| crystal | space group | case | method | result |
|---|---|---|---|---|
| tetragonal BiAuCa2 | P4/mmm, #123 | - | r²SCAN+rVV10 | calcium electric field gradient (Vzz) -0.47 ×10²¹ V/m²; EFG asymmetry parameter η at the Ca site 0.00; Ca NQCC (absolute value) 0.464 MHz; maximum calcium nuclear quadrupole resonance (NQR) frequency 0.099 MHz; bismuth electric field gradient (Vzz) -34.3 ×10²¹ V/m²; EFG asymmetry parameter η at the Bi site 0.00 |
| tetragonal ordered LiMgSb0.5P0.5 | P4mm, #99 | - | PBEsol+D3 | lowest optical phonon frequency at Γ (imaginary shown as negative) -69.06 cm^-1 |
| monoclinic ordered Hf0.5Ti0.5SSe | Pm, #6 | sheet, layer count 3 | rVV10 | energy of cleavage 0.4 J/m2 |
| monoclinic ScAuS2 | C2/m, #12 | - | r2SCAN | electron effective mass m* 0.47 m0 |